Simulation summary

| crystal | space group | theory | conventional cell volume (Z = 1) [Å³] |
|---|---|---|---|
| stannous iodide | P-3m1, trigonal | HSE06+D3 | 116.2 |